Computed values

formula & space group & method & result \\
\hline
RuRh3 & P4/mmm & r2SCAN & lattice constant a 2.682 Å; lattice constant c 7.621 Å; density 12.41 g/cm³; mean distance to the nearest neighbour 2.671 Å; shortest distance between two atoms 2.667 Å \\
Cu$_3$GeO$_{10}$P$_2$ & P2$_1$/m, no. 11 & r2SCAN and HSE06 & electronic permittivity 3.22; ionic permittivity 4.56; refractive index 1.80; birefringence 0.079; reflectance below the gap 0.081; electronic polarisability 18.3 Å³ per formula unit \\